We ran r2SCAN meta-GGA on Ag2HgAl2Se5 [C2] and found that its mass per unit volume is 5.63 g/cm3 and its cohesive energy per atom is 3.23 eV per atom. When Sr2AlH4I3 [P2_1] is calculated with r2SCAN meta-GGA, the mass per unit volume is 3.49 g/cm3, the E_compound − E_competing phases is 33 meV/atom and the cohesive energy per atom is 3.03 eV per atom. We ran DFT (PBEsol) on TiNbC [P3m1] and found that its lowest Γ-point phonon frequency excluding acoustic modes (imaginary reported as negative) is 189.7 cm^-1. When NaTl4 [P-3m1] is calculated with r2SCAN meta-GGA, the mass per unit volume is 9.49 g/cm3, the cohesive energy per atom is 1.91 eV per atom and the DOS at EF is 0.547 per eV per atom. In the lab, LuAlO3 (Pnma) shows a density of 8.34 g/cm³ (perovskite, single crystal). When LuAlO3 perovskite is calculated with r2SCAN+rVV10, the mass per unit volume is 8.43 g/cm3, the E_compound − E_competing phases is -8 meV/atom and the cohesive energy per atom is 7.06 eV per atom. We ran anisotropic Eliashberg theory in PBEsol on PtCuBe4 [R3m] and found that its superconducting critical temperature Tc (anisotropic Migdal–Eliashberg) is 5.0 K. When Na4CO4 [I-42m] is calculated with HSE06 hybrid DFT, the calculated minimum direct energy gap is 4.08 eV. We ran r2SCAN meta-GGA on MoClF2 [Imma] and found that its μ_0M of the weak FM component is 14.0 mT. We ran the learned potential PET-MAD, at its own relaxed structure and not DFT's on Li6SrPt2 [P6/mmm] and found that its volume V after geometry optimisation with a machine-learned force field is 17.60 Å3/atom, its MLIP formation energy (MLIP-relaxed structures) is -0.357 eV per atom and its ΔE_MLIP vs. competing phases (all phases MLIP-relaxed) is 73 meV/atom. We ran PET-OMat-S (machine-learned potential) on antiperovskite Ni3CdN and found that its incompressibility is 183 GPa. When Li4MnNiN2 [Pmma] is calculated with r2SCAN meta-GGA, the atomic volume is 10.7 Å3/atom. When RhCuTi2 [P4/mmm] (on the lattice of RhCuAl2) is calculated with WC, the density of states N(E) averaged over approximately EF ± 0.2 eV is 1.089 states/eV per atom.